Formula, Space group, Method, Remark, Result
tetragonal ordered Cd0.25Zn0.75Se, P-4m2, r2SCAN with spin–orbit coupling, -, "undoped conductivity over relaxation time (a, 900 K) 0.00051 ×10¹⁸ per Ω m s; undoped conductivity over relaxation time (c, 900 K) 0.00049 ×10¹⁸ per Ω m s"
triclinic indium selenide InSe3, P1, r2SCAN with spin–orbit coupling, "The undoped crystal's own electrons and holes change the coefficient by 10 μV/K or more up to 10¹⁹ per cm³ at 900 K, and the second set's often at heavier doping and lower temperature too. Those values, of which some even have their sign reversed, hang on the gap, and on giving electrons and holes the same relaxation time. r2SCAN usually makes a gap too narrow. HSE06 gives these bands a gap of 1.38 eV", undoped conductivity over relaxation time (600 K) 0.0017 ×10¹⁸ per Ω m s; undoped conductivity over relaxation time (900 K) 0.050 ×10¹⁸ per Ω m s